Task: estimate the G0W0@r2SCAN result for pyrite-type MgTe$_2$ (Pa$\bar{3}$, No. 205).
Answer: electrons' onset of fast impact ionisation by G0W0 5.52 eV, computed band gap by G0W0, as the ionisation rates use it 2.25 eV, holes' onset of fast impact ionisation by G0W0 3.9 eV and lifetime of electrons 15 eV above the conduction bottom by G0W0 0.54 fs

Q: What does G0W0@r2SCAN give for Ga$_2$SrP$_2$ (P6$_3$/mmc, No. 194)?
A: The electrons' onset of fast impact ionisation by G0W0 is 4.6 eV, the computed band gap by G0W0, as the ionisation rates use it is 0.86 eV, the holes' onset of fast impact ionisation by G0W0 is 5.5 eV and the lifetime of electrons 15 eV above the conduction bottom by G0W0 is 0.42 fs.

Task: estimate the G0W0@r2SCAN result for HgKCsGe (Ama2, No. 40).
Answer: electrons' onset of fast impact ionisation by G0W0 2.4 eV, computed band gap by G0W0, as the ionisation rates use it 0.88 eV, holes' onset of fast impact ionisation by G0W0 1.4 eV and lifetime of electrons 15 eV above the conduction bottom by G0W0 0.45 fs